Simulation summary

1. Zn2GeSe4 (101) surface (space group I-4, tetragonal): r2SCAN+rVV10 (remark: may be polar) E_surf 0.8 J/m^2
2. Bi5Fe2O12 (space group C2/m), (10-1) surface: r2SCAN E_surf 0.3 J/m^2
3. thorium tungsten silicide ThWSi2 (space group Pnma, orthorhombic), (011) slab: LDA E_surf 1.9 J/m^2
4. zirconium platinum carbide Zr5Pt3C (space group P63/mcm, hexagonal), (11-21) slab: r2SCAN E_surf 1.9 J/m^2
5. magnesium vanadium molybdenum nitride MgVMo3N6 (space group P-31m, trigonal), (10-13) slab: r2SCAN E_surf 2.0 J/m^2
6. K2Ba2TeO6 (110) surface (space group C2/c, monoclinic): r2SCAN E_surf 0.7 J/m^2
7. lead hafnium oxide PbHf7O16 (space group P1, triclinic), (100) slab: r2SCAN (remark: may be polar) E_surf 1.4 J/m^2